Simulation summary

- Pd1 Pt7 [Fm3̄m, No. 225]: DFT-r2SCAN volume of the conventional unit cell (Z = 4) 488.4 Å³, volume per atom 15.26 Å³